Simulation summary

When Ga₃AgMg₂ (Pmm2) is calculated with r2SCAN, the ΔH_f is -0.1 eV per atom. When ordered In₀.₆Al₀.₄P (R3m) is calculated with r2SCAN+D3(BJ)-ATM (remark: doubtful: it includes the strain energy of another functional's geometry), the ΔH_f is -0.5 eV per atom. We ran r2SCAN+U on NpIn₃Br₇ (Cm) and found that its ΔH_f is -1.1 eV per atom. When P₂Te₃ (R-3m) is calculated with r2SCAN+D4, the ΔH_f is 0.2 eV per atom.